Within r2SCAN, Cr14MoV [Cmmm] is found to have an energy above hull of 40 meV/atom, a cohesive energy of 3.67 eV/atom, a states at Fermi level of 0.19 per eV per atom, an unenhanced Sommerfeld coefficient of 7.2 mJ/(mol K²) and a density of 6.91 g/cm³. Within r2SCAN, Cr11NiS16 [P-1] is found to have an energy above hull of 12 meV/atom, a cohesive energy of 4.21 eV/atom, a states at Fermi level of 0.21 per eV per atom, an unenhanced Sommerfeld coefficient of 14.0 mJ/(mol K²) and a density of 4.04 g/cm³. Within r2SCAN, amorphous W-B-N (20 at.% B and 20 at.% N, balance W) (remark: a learned potential made the glass) is found to have a states at Fermi level of 0.41 per eV per atom and a bare Sommerfeld coefficient of 1.15 ×10⁻⁴ k_B/K per atom. Within r2SCAN, PtIr5La8 [I-4] is found to have an energy above hull of 0.0 meV/atom, a cohesive energy of 6.03 eV/atom, a states at Fermi level of 0.50 per eV per atom, an unenhanced Sommerfeld coefficient of 16.5 mJ/(mol K²), a density of 10.26 g/cm³ and a formation energy with spin-orbit coupling of -0.796 eV/atom. HfCaN2 [R-3m] was studied in PBEsol, where its lowest optical phonon at the zone centre (negative if imaginary) equals 140.7 cm⁻¹, its mean linear thermal expansion coefficient at 300 K equals 8.167 10⁻⁶/K, its thermal expansion coefficient across the c axis at 300 K equals 8.045 10⁻⁶/K, its thermal expansion coefficient along the c axis at 300 K equals 8.412 10⁻⁶/K, its mean Grüneisen parameter at 300 K equals 1.737 and its heat capacity at constant pressure at 300 K equals 80.00 J/(mol K). CrLaN2 [Cmce] was studied in r2SCAN, where its energy above hull equals 99 meV/atom, its cohesive energy equals 5.35 eV/atom, its states at Fermi level equals 0.39 per eV per atom, its unenhanced Sommerfeld coefficient equals 3.68 mJ/(mol K²) and its density equals 6.48 g/cm³. Ta2CoSe6 [C2/m] was studied in PBEsol+DMFT, where its electronic heat capacity coefficient γ equals 64.386 mJ/(mol K²). Au4Ti3Zr [P4mm] was studied in r2SCAN, where its energy above hull equals 40 meV/atom, its cohesive energy equals 4.66 eV/atom, its states at Fermi level equals 0.51 per eV per atom, its unenhanced Sommerfeld coefficient equals 9.60 mJ/(mol K²), its density equals 12.03 g/cm³ and its formation energy with spin-orbit coupling equals -0.507 eV/atom. Within r2SCAN, NbZr4C5 [I4/mmm] is found to have an energy above hull of 17 meV/atom, a cohesive energy of 7.66 eV/atom, a states at Fermi level of 0.21 per eV per atom, an unenhanced Sommerfeld coefficient of 5.0 mJ/(mol K²) and a density of 6.78 g/cm³. Ni2BaSbAs [I4mm] was studied in PBEsol+DMFT, where its electronic heat capacity coefficient γ equals 9.575 mJ/(mol K²). FeCa2Si2 [C2/m] was studied in r2SCAN, where its energy above hull equals 94 meV/atom, its cohesive energy equals 4.03 eV/atom, its states at Fermi level equals 0.24 per eV per atom, its unenhanced Sommerfeld coefficient equals 2.80 mJ/(mol K²) and its density equals 3.09 g/cm³. lutetium oxyiodide (LuOI) [P4/nmm] was studied in r²SCAN+rVV10, where its vibrational entropy (50 K) equals 16.5 J/(mol K), its vibrational entropy (100 K) equals 41.1 J/(mol K), its vibrational entropy (200 K) equals 76.2 J/(mol K), its vibrational entropy (298 K) equals 101.1 J/(mol K), its vibrational entropy (600 K) equals 149.4 J/(mol K) and its vibrational entropy (1000 K) equals 186.9 J/(mol K). Co4ZrSc5 [P4/mmm] was studied in r²SCAN+DMFT at 600 K with a fixed double counting, where its magnetic ions' share of the states at the poorer edge of the gap by DMFT, taken as 0 if there is no gap or a wide band sets it equals 0.00 % and its electronic heat capacity coefficient by DMFT equals 27.3 mJ/(mol K²). Within r2SCAN, SnPtLu [P-62m] is found to have an energy above hull of 0.0 meV/atom, a cohesive energy of 5.55 eV/atom, a states at Fermi level of 0.29 per eV per atom, an unenhanced Sommerfeld coefficient of 2.04 mJ/(mol K²), a density of 13.01 g/cm³ and a formation energy with spin-orbit coupling of -1.117 eV/atom. Rh3Mg4 [I4/mmm] was studied in r2SCAN, where its energy above hull equals 6 meV/atom, its cohesive energy equals 3.76 eV/atom, its states at Fermi level equals 0.42 per eV per atom, its unenhanced Sommerfeld coefficient equals 7.00 mJ/(mol K²) and its density equals 6.15 g/cm³. Within r2SCAN, InFe2CuSe4 [I-42m] is found to have an isochoric heat capacity (50 K) of 72.0 J/(mol K), an isochoric heat capacity (100 K) of 136.0 J/(mol K), an isochoric heat capacity (200 K) of 179.2 J/(mol K), an isochoric heat capacity (298 K) of 189.6 J/(mol K), an isochoric heat capacity (600 K) of 196.8 J/(mol K) and an isochoric heat capacity (1000 K) of 198.4 J/(mol K).